Simulation summary

crystal & symmetry & case & functional & remark & result \\
\hline
Hf₃S₃Se₂Te & P3m1, trigonal & - & vdW-DF3-opt2 & - & calculated band gap 0.00 eV \\
Ca2Ti3O8 & C2/m & Co on Ti's site, site 2a at 0 0 0 & r2SCAN with HSE06 band edges & further charges may be stable & unpaired electrons (charge +1) 2; unpaired electrons (charge 0) 1; unpaired electrons (charge -1) 0.00; unpaired electrons (charge -2) 3 \\